Computed values

Formula	Space group	Functional	Remark	Total magnetic moment [μB per formula unit]
Sr2Ag5In3	Ibam	r²SCAN	-	0.00
SnBrF3	Cmc2_1, No. 36	rev-vdW-DF2	-	0.00
KLiZn2P2 (potassium lithium zinc phosphide)	P-3m1, No. 164	GGA-PBE	-	0.00
BeCu2GeS4	I-42m, No. 121	r²SCAN	-	0.00
hexagonal Gd2O2S	P-3m1	r2SCAN+rVV10	-	0.00
TeO2	P21/c	r2SCAN+rVV10	-	0.00
In2O(PO4)	P-1	r2SCAN+rVV10	-	0.00
NbIrSi2 (niobium iridium silicide)	Pbam, No. 55	r²SCAN	-	0.00
NiAs2S4	P2_1/m, No. 11	r2SCAN+rVV10	-	0.00
AgAl2O4 (silver aluminum oxide)	P2/m, No. 10	r²SCAN	-	0.00
Li2VWO6 (lithium vanadium tungsten oxide)	P1, No. 1	r2SCAN+U	-	0.00
Mg3Mn2N4 (magnesium manganese nitride)	Pnma, No. 62	r²SCAN	-	0.00
Fe11O12 (iron oxide)	P-1, No. 2	r2SCAN+U	-	0.00
Cs2TlAgCl6 (cesium thallium silver chloride)	Fm-3m, No. 225	r2SCAN+rVV10	-	0.00
LiPtBi	F-43m	r²SCAN	-	0.00
Ag2BaF4	P4/mmm	r²SCAN	-	0.00
Na2Cd3HfO6	Fddd	HSE	-	0.00
BaCaPd4Si4 (barium calcium palladium silicide)	P4/mmm, No. 123	r²SCAN	-	0.00
CoCu intermetallic	P4/mmm, No. 123	DFT-LDA	-	1.59
Hf5GaSn2 intermetallic	I4/mcm, No. 140	GGA-PBE	-	0.00
Ag2FePbS4 (silver iron lead sulfide)	Fmm2, No. 42	TM	-	0.00
BaNi2O3 (barium nickel oxide)	Cmmm, No. 65	GGA-PBEsol	another spin order may be lower	0.51
LiBaNiAs2O8	P1, No. 1	r2SCAN+U	the magnetic order is undecided	1.00
Ta4Nb12C15 (tantalum niobium carbide)	P3m1, No. 156	r²SCAN	-	0.00